According to optB86b-vdW, cubic Pt (platinum) (No. 225) has a cell volume V of 61.57 Å³ and a number of atoms in the cell of 4.
According to MACE-MPA-0 (machine-learned potential), tetragonal CoNiSn4 (No. 129) has a unit-cell volume (12 atoms) of 242.4 Å³ and a volume per atom of 20.20 Å³.
At the vdW-DF-cx level, tetragonal Pb3O2Se (No. 139) shows a volume of the conventional unit cell (Z = 2) of 266.1 Å³ and a volume per atom of 22.18 Å³.
At the r²SCAN level, monoclinic Ti3BO (No. 14) shows a conventional cell volume (40 atoms) of 458.8 Å³.
According to GGA-PBEsol, trigonal B4Al2PSb5 (No. 156) has a cell volume V of 239.5 Å³ and a number of formula units Z of 1.
At the r²SCAN+U level, trigonal Ca2TiF6 (No. 162) shows a volume of the conventional unit cell (9 atoms) of 128.9 Å³.
According to r²SCAN, orthorhombic TlMnVSe3 (No. 63) has a volume of the unit cell of 563.5 Å³, a number of atoms in the cell of 24 and a volume per atom of 23.48 Å³.
According to PET-OMat-S (machine-learned potential), MoSiC2 (P63mc) has a unit-cell volume (Z = 2) of 93.23 Å³.
At the GGA-PBEsol level, Sr2ZrTiO6 (Amm2) shows a conventional cell volume of 262.9 Å³, a number of formula units Z of 2 and a volume per atom of 13.14 Å³.
At the r²SCAN+U level, monoclinic Ag4FeF8 (No. 12) shows a volume of the unit cell (26 atoms) of 429.3 Å³.
According to GGA-PBE, B2 IrGa has a unit cell volume of 28.62 Å³ and a number of atoms in the cell of 2.
At the r²SCAN0 level, ceria (ceric oxide) (No. 225) shows a unit-cell volume of 156.5 Å³, a number of formula units Z of 4 and a volume per atom of 13.04 Å³.